r²SCAN gives orthorhombic AgInSnS4 in Imma, No. 74 a Frohlich coupling (hole) of 1.1 and a Frohlich coupling (electron) of 0.48.